1. PbSi3C2Ge2 [R3m]: PET-OMat-S (machine-learned potential) conventional cell volume (hexagonal axes) 406.4 Å³, number of atoms in the cell 24
2. ZrSe2 (zirconium selenide) [P-3m1]: PBE+D3(BJ) (remark: doubtful) conventional cell volume 73.07 Å³, number of atoms in the cell 3
3. Hf3CN2 [Cmmm]: DFT-PBE conventional cell volume (24 atoms) 288.1 Å³
4. La2YCuO5 (lanthanum yttrium copper oxide) [Cm]: DFT-r2SCAN conventional cell volume 889.9 Å³, number of formula units Z 6
5. TaMo2N4 (tantalum molybdenum nitride) [P6_3/mmc]: DFT-r2SCAN conventional cell volume (Z = 2) 156.8 Å³, volume per atom 11.20 Å³
6. BaSc2FeO6 (barium scandium iron oxide) [R-3]: DFT-PBEsol conventional cell volume (hexagonal axes, 30 atoms) 390.2 Å³, volume per atom 13.01 Å³
7. Cs2LiYBr6 (cesium lithium yttrium bromide) [R-3m]: r2SCAN+rVV10 conventional cell volume (hexagonal axes) 1996 Å³, number of atoms in the cell 60, volume per atom 33.26 Å³
8. Hf2PdGe2 (hafnium palladium germanide) [P4/mbm]: PET-MAD-S 1.6 (machine-learned potential) conventional cell volume 173.8 Å³, number of formula units Z 2
9. Sn2CGe [Pmm2]: PET-OMAD-S (machine-learned potential) conventional cell volume 86.86 Å³, number of atoms in the cell 4, volume per atom 21.72 Å³
10. LuCuSi (lutetium copper silicide) [P6_3/mmc]: DFT-r2SCAN conventional cell volume (6 atoms) 104.2 Å³
11. KNa2Cl3 (potassium sodium chloride) [Immm]: DFT-r2SCAN conventional cell volume 302.7 Å³, number of formula units Z 2
12. NdYSbTe3 [Pmm2]: r2SCAN+rVV10 conventional cell volume (Z = 1) 175.4 Å³
13. Mg2CdZnTe3Se [Pmm2]: DFT-r2SCAN conventional cell volume (8 atoms) 247.2 Å³
14. YCu2Si [Cmcm]: DFT-r2SCAN conventional cell volume (Z = 4) 260.2 Å³
15. CaNiSi2 (calcium nickel silicide) [R-3m]: DFT-r2SCAN conventional cell volume (hexagonal axes) 208.6 Å³, number of atoms in the cell 12, volume per atom 17.38 Å³
16. Mg5CdS6 (magnesium cadmium sulfide) [Cm]: DFT-HSE06 conventional cell volume 555.1 Å³, number of formula units Z 2